Calculated properties

* Ru₃PtGeSi₃, (110)-oriented slab, around 11 Å in thickness: DFT-r2SCAN E_vac − EF 4.86 eV
* La₂Sc₃ (space group R3̄m), (112̄0) facet, 6.8-Å-thick slab: DFT-PBEsol E_vac − EF 3.02 eV